DFT results

Calculations on KPbTiCl<sub>6</sub> (space group Cc) with r²SCAN+U+rVV10 yield an average K Bader charge of 0.88 e, an average Pb Bader charge of 1.35 e, an average Ti Bader charge of 1.92 e and an average Cl Bader charge of -0.69 e. With DFT (r2SCAN), we obtain for Sc3FeAg (space group P21/m) a principal component of the electric field gradient at the iron site of -3.77 ×10²¹ V/m², a (V<sub>xx</sub> − V<sub>yy</sub>)/V<sub>zz</sub> at the Fe site of 0.17, a principal component of the electric field gradient at the silver site of -6.54 ×10²¹ V/m² and a (V<sub>xx</sub> − V<sub>yy</sub>)/V<sub>zz</sub> at the Ag site of 0.94. Calculations on Zr6BBi2 (space group P-62m) with DFT (r2SCAN) yield an elastic constant C<sub>11</sub> of 200 GPa, an elastic constant C<sub>12</sub> of 80.1 GPa, an elastic constant C<sub>13</sub> of 77.3 GPa, an elastic constant C<sub>33</sub> of 165 GPa and an elastic constant C<sub>44</sub> of 78.8 GPa. With r²SCAN+rVV10, we obtain for CuAlP<sub>2</sub>Se<sub>6</sub> (space group R3) an energy above the convex hull of 0.0 meV per atom, an energy of cohesion of 3.48 eV/atom and a ρ of 4.52 g/cm^3. Calculations on an As dopant on a Te site (As<sub>Te</sub>) (next to 2 Cd and 2 Hg) in Cd<sub>5</sub>Hg<sub>3</sub>Se<sub>6</sub>Te<sub>2</sub> (space group P1) (sublattice concentration 1/4) with DFT (PBEsol) yield an energy of substitution of 1.17 eV. Calculations on UNpGa (space group P-1) with DFT (r2SCAN) yield a net magnetic moment μ of 0.00 μ_B/atom. Calculations on Pd3Cu2Au4 (space group C2/m) with DFT (r2SCAN) yield an unscreened plasma frequency of 5.88 eV, a v<sub>F</sub>,rms of 8.69 ×10⁵ m/s, a λ × ρ<sub>0</sub> of 12.8 ×10⁻¹⁶ Ω m², an ω<sub>p</sub>,min of 5.15 eV, a maximum plasma energy ħω_p of 6.43 eV and a resistivity scaling figure of merit ρλ for the best axis of 10.6 ×10⁻¹⁶ Ω m². Calculations on Y3Mg3Pd2Al (space group P-62m) with DFT (r2SCAN) yield a reflectivity (450 nm) of 54 %, a reflectivity (550 nm) of 64 %, a reflectivity (633 nm) of 62 % and a reflectivity (650 nm) of 61 %. Calculations on Li<sub>2</sub>BaNb<sub>2</sub>O<sub>7</sub> (space group C2/m) with DFT (r2SCAN) yield a hole effective mass along the b axis of 2.1 m0, an a-axis hole mass m<sub>h</sub>,a of 2.2 m0 and an effective hole mass along the ab-plane normal of 13 m0. Calculations on WInO4 (space group Cmmm) (+2% biaxial strain in the (001) plane) with DFT (r2SCAN) yield a DOS within ~0.2 eV of E<sub>F</sub> of 0.173 states/eV per atom, an E<sub>strain</sub> of 9.237 meV per atom and an average in-plane stress (tensile positive) of 6.147 GPa. With r²SCAN+rVV10, we obtain for C<sub>12</sub>H<sub>9</sub>InO<sub>6</sub> (space group Pmc2<sub>1</sub>) an in-plane electron effective mass of 5.3 m0, a m*<sub>DOS</sub> (electrons) of 5.2 m0, a 300 K effective density of conduction-band states N<sub>C</sub> of 3e+20 cm⁻³, an energy separation to the next conduction band of 0.07 eV, a hole effective mass of 2.1 m0 and a hole mass m<sub>h</sub> along the layers of 4.4 m0. Calculations on Mg8PdBi2 (space group C2/m) with DFT (r2SCAN) yield a N(E<sub>F</sub>) of 0.26 per eV per atom. With DFT (r2SCAN), we obtain for La<sub>2</sub>MgIn (space group Fm-3m) an ε<sub>2</sub>^inter(3 eV) of 11 and an ε<sub>2</sub>^inter(5 eV) of 4.7. Calculations on Sc<sub>4</sub>Ru<sub>2</sub>PdZn (space group R-3m) with DFT (r2SCAN) yield an average Bader volume per Sc atom of 10.6 Å³, an average Bader volume per Ru atom of 25.9 Å³, an average Bader volume per Pd atom of 23.0 Å³ and an average Bader volume per Zn atom of 19.0 Å³. Calculations on Sr<sub>5</sub>Mg<sub>4</sub>In (space group P4/mmm) with DFT (r2SCAN) yield a λ<sub>dip</sub> (reflectance) of 660 nm and a reflectance R(λ<sub>dip</sub>) of 53 %. Calculations on Ca<sub>2</sub>IrO<sub>4</sub> (space group P-62m) with DFT (r2SCAN) yield a heat of formation of -2.24 eV/atom. Calculations on La2Y3Ni2 (space group C2/m) with DFT (r2SCAN) yield an unscreened plasma frequency of 2.56 eV, a v<sub>F</sub>,rms of 2.74 ×10⁵ m/s, a λ × ρ<sub>0</sub> of 21.9 ×10⁻¹⁶ Ω m², an ω<sub>p</sub>,min of 2.27 eV, a maximum plasma energy ħω_p of 2.70 eV and a resistivity scaling figure of merit ρλ for the best axis of 20.1 ×10⁻¹⁶ Ω m². Calculations on NiCu<sub>7</sub> (space group Fm-3m) with DFT (r2SCAN) yield an unscreened free-carrier plasma energy ħω_p of 6.30 eV, an energy of the lowest-lying plasmon of 10.63 eV, a −ε<sub>1</sub>/ε<sub>2</sub> at 633 nm of 0.97, a solar absorptance α<sub>s</sub> (opaque) of 25 %, a luminous transmittance of a 10 nm thick film of 30 % and an average interband ε₂ between 800 and 2500 nm of 52. With DFT (r2SCAN), we obtain for SrCa<sub>5</sub>Au<sub>6</sub> (space group Cmmm) a worst-axis ρ<sub>0λ</sub> of 10.9 ×10⁻¹⁶ Ω m². With r²SCAN+rVV10, we obtain for ordered MgSe<sub>0.8</sub>S<sub>0.2</sub>(10-110) surface (space group R-3m) a surface semilocal ionization energy of 5.22 eV and a surface electron affinity E<sub>ea</sub> calculated with a semilocal XC functional of 2.71 eV. With DFT (r2SCAN), we obtain for the (102) facet of ditantalum carbide (Ta<sub>2</sub>C) (space group Pbcn) an electron work function of 4.59 eV. With r²SCAN+rVV10, we obtain for Fm-3m PrH2(111) on F-43m BAs(111)B (remark: this method failed a lab check: work of separation) a work of separation W<sub>sep</sub> of 1.74 J/m². In the lab, KCuF3 (I4/mcm) shows an ordered moment of 0.48 μB (polytype a, for Cu). Calculations on perovskite KCuF3 (space group I4/mcm) with r²SCAN+U yield a largest magnetic moment from the spin density integrated over an atomic sphere of 0.79 μB and an energy by which the best altermagnetic configuration is favored over the best non-altermagnetic one of -7.3 meV per magnetic atom. Calculations on La<sub>3</sub>Pd<sub>2</sub>Si<sub>2</sub>N<sub>3</sub>(100) surface (space group I4/mmm) (film thickness 7.7 Å) with DFT (r2SCAN) yield an average nearest-neighbor distance ⟨d<sub>NN</sub>⟩ of 2.138 angstrom, a film thickness (nucleus to nucleus) of 6.341 angstrom and a shortest nearest-neighbor distance of 1.732 angstrom. With r²SCAN+rVV10 with HSE06 band edges, we obtain for an In2Se3-down/MgPSe<sub>3</sub> van der Waals heterostructure a conduction band offset E<sub>c</sub>(In<sub>2</sub>Se<sub>3</sub>-down) − E<sub>c</sub>(MgPSe<sub>3</sub>) of -0.433 eV. Calculations on TiRuIr<sub>2</sub> (space group P4/mmm) with DFT (PBEsol) yield a heat of formation of -0.57 eV/atom. With DFT (PBEsol), we obtain for Ni<sub>3</sub>Sb<sub>2</sub> (space group Ibam) a DOS within ~0.2 eV of E<sub>F</sub> of 0.481 states/eV per atom. Calculations on an In dopant on a Ge site (In<sub>Ge</sub>) in RbGeFBr<sub>2</sub> (space group P2<sub>1</sub>/m) (sublattice concentration 1/6) with hybrid DFT (HSE06) yield a calculated maximum gap around the Fermi energy of 1.700 eV, a calculated energy gap between occupied and unoccupied states of 1.548 eV, a net spin magnetic moment per cell of 1 μB and a maximum spin magnetic moment on a single atom of 0.142 μB. Calculations on LiF(100) (Fm-3m) grown on SrGeTeO<sub>6</sub>(11-20) (P312) with r²SCAN+rVV10 yield a work of separation W<sub>sep</sub> of 0.674 J/m², a minimum interfacial distance of 1.86 angstrom and an interface dipole of -1.29 eV. With DFT (r2SCAN), we obtain for Sr<sub>2</sub>ZrPt<sub>4</sub>Sn<sub>3</sub> (space group P-4m2) a calculated bandgap energy of 0.00 eV. With r²SCAN+rVV10, we obtain for In<sub>2</sub>NbBr<sub>4</sub>Cl<sub>2</sub> (space group C2/m) a Nb–Cl nearest-neighbor distance of 2.36 angstrom, a Nb–Br nearest-neighbor distance of 2.60 angstrom and an In–Br nearest-neighbor distance of 3.32 angstrom. With HSE06 + spin-orbit coupling, we obtain for p-type conduction in LiB<sub>2</sub>N<sub>2</sub>H<sub>11</sub> (space group P2<sub>1</sub>/c) a S (900 K, doping 1e+18 cm⁻³) of 829 uV/K, a S (900 K, doping 1e+19 cm⁻³) of 631 uV/K, a S (900 K, doping 1e+20 cm⁻³) of 432 uV/K and a S (900 K, doping 1e+21 cm⁻³) of 232 uV/K.